Calculations on HgAuTe2 (space group C2/m) with the relaxation of a second structure type (r2SCAN+rVV10) yield a calculated shift in the Kohn–Sham gap upon conversion to the chalcopyrite polymorph of 0.00 eV and a (V_chalcopyrite − V_original)/V_original of 16.8 %.